AgScCr<sub>2</sub>O<sub>8</sub> in I-4m2, T = 300 K | DFT-r2SCAN | heat-carrier mean free path (median) 4.2 nm | thermal-conductivity-weighted median phonon group velocity 2.5 km/s | thermal-conductivity-weighted median phonon lifetime 1.5 ps
Fe2Ge3O8 in C2/m | r2SCAN+U | vibrational Helmholtz energy A<sub>vib</sub> at 50 K 75 meV per atom | vibrational Helmholtz energy A<sub>vib</sub> at 100 K 74 meV per atom | vibrational Helmholtz energy A<sub>vib</sub> at 200 K 67 meV per atom | vibrational Helmholtz energy A<sub>vib</sub> at 298 K 54 meV per atom | vibrational Helmholtz energy A<sub>vib</sub> at 600 K -21 meV per atom | vibrational Helmholtz energy A<sub>vib</sub> at 1000 K -175 meV per atom
CuC12N4H8Br2 in P-1 | r2SCAN+rVV10 | copper electric field gradient (V<sub>zz</sub>) -8.52 ×10²¹ V/m² | EFG asymmetry (Cu) 0.03 | magnitude of the Cu quadrupole coupling constant 45.3 MHz | frequency of the uppermost Cu NQR line 22.7 MHz | bromine electric field gradient (V<sub>zz</sub>) 27.7 ×10²¹ V/m² | EFG asymmetry (Br) 0.10
La<sub>3</sub>GeSb in Cmcm | r2SCAN+rVV10 | bulk elastic modulus 48 GPa